First-principles data

When zincblende mercury(II) selenide is calculated with r²SCAN+D3(BJ), the unit cell volume is 234.6 Å³ and the number of formula units Z is 4. When SnSi3 (P-6m2) is calculated with HSE06, the unit cell volume is 187.4 Å³ and the number of formula units Z is 2. We ran LDA on Mg4CdZnO6 (P2/m) and found that its unit cell volume (12 atoms) is 118.9 Å³. When CrSnSeO4 (P1) is calculated with r²SCAN+U+rVV10, the unit cell volume is 757.7 Å³ and the number of formula units Z is 8.